* NaBaCrH<sub>6</sub> [F-43m]: DFT-r2SCAN principal EFG component V<sub>zz</sub> at the Na site 0.00 ×10²¹ V/m², principal EFG component V<sub>zz</sub> at the Ba site 0.024 ×10²¹ V/m², EFG asymmetry parameter η at the Ba site 0.00, Ba quadrupolar coupling constant C<sub>Q</sub> (absolute value) 0.137 MHz, max. NQR freq. (Ba) 0.068 MHz, principal EFG component V<sub>zz</sub> at the Cr site 0.00 ×10²¹ V/m²